DFT results

MgAuF6 (magnesium gold fluoride) [R-3, #148] was studied in DFT-r2SCAN, where its magnetisation equals 0.11 T.

TiPtCu4 [F-43m] was studied in PET-OMat-S (machine-learned potential), where its lowest optical phonon at the zone centre (negative if imaginary) equals 73.48 cm⁻¹.

Within DFT-r2SCAN, KTlRhF6 [P312] is found to have an energy above hull of 66 meV/atom, a cohesive energy of 3.65 eV/atom, a density of 4.65 g/cm³ and a formation energy with spin-orbit coupling of -2.116 eV/atom.

non-crystalline Hf0.76Ta0.17Zr0.07O2.085 was studied in DFT-r2SCAN (remark: a learned potential made the glass), where its static dielectric constant equals 19.594.

intermetallic Zr2Pd2Ga3 [C2/m, #12] was studied in DFT-r2SCAN, where its electrons per atom (filled shells, Zr 4d) equals 2.9, its band centre from the Fermi level (filled shells, Zr 4d) equals -2.12 eV, its electrons per atom (filled shells, Pd 4d) equals 9.2, its band centre from the Fermi level (filled shells, Pd 4d) equals -3.99 eV, its electrons per atom (filled shells, Ga 4s) equals 1.0 and its band centre from the Fermi level (filled shells, Ga 4s) equals -7.24 eV.

AgSe (silver selenide) [C2/c, #15] was studied in DFT-r2SCAN, where its absorption of a small sphere in water (400 to 700 nm) equals 39 μm²/μm³ and its absorption of a small sphere in water (700 to 1350 nm) equals 4.6 μm²/μm³.

Holes in tetragonal zircon BiVO4 [I41/amd] was studied in r2SCAN + spin-orbit coupling, where its Seebeck coefficient at 900 K (doping 1e+18 per cm³) equals 722 μV/K, its Seebeck coefficient at 900 K (doping 1e+19 per cm³) equals 524 μV/K, its Seebeck coefficient at 900 K (doping 1e+20 per cm³) equals 328 μV/K and its Seebeck coefficient at 900 K (doping 1e+21 per cm³) equals 148 μV/K.

Within r2SCAN+rVV10, cubic AlP(111)A deposited on trigonal SrMg2As2(0001), coincidence cell 2 is found to have a work of separation of 1.27 J/m², a shortest distance across of 2.62 Å and an interface dipole of 0.962 eV.

Ba3Sc2O5F2 [I4/mmm] was studied in DFT-r2SCAN, where its highest phonon frequency equals 747 cm-1, its highest longitudinal phonon frequency at gamma equals 747 cm-1, its mean phonon frequency equals 259 cm-1, its Debye temperature of the mean phonon frequency equals 497 K, its widest phonon gap equals 26 cm-1 and its zero point energy equals 48.2 meV/atom.

Within DFT-r2SCAN, Ti5WIr4 [P4/mmm] is found to have a resistivity times mean free path along worst axis of 42.4 ×10⁻¹⁶ Ω m².

SrCa2Se3 (strontium calcium selenide) [P-3m1, #164] was studied in DFT-PBEsol, where its lowest optical phonon at the zone centre (negative if imaginary) equals 86.47 cm⁻¹, its mean electronic relative permittivity equals 5.715, its long-wavelength refractive index (mean over directions) equals 2.390 and its birefringence (extraordinary less ordinary index) equals 0.004.

Within r2SCAN+rVV10, C10H14N2O2S [P-1, #2] is found to have an electrons per atom (filled shells, N 2p) of 3.5, a band centre from the valence band top (filled shells, N 2p) of -4.33 eV, an electrons per atom (filled shells, S 3p) of 1.5 and a band centre from the valence band top (filled shells, S 3p) of -7.16 eV.